DFT results

compound, symmetry, functional, remark, result
CaRu2B2, #10, r²SCAN, -, volume of the conventional unit cell 266.0 Å³; number of formula units Z 4; volume per atom 13.30 Å³
Pb2Sb2O4IBr, #6, SevenNet-0+D3(BJ) (machine-learned potential), doubtful: it relaxed to a cell whose proportions differ from the given one's by over 8%, unit-cell volume 227.1 Å³; number of formula units Z 1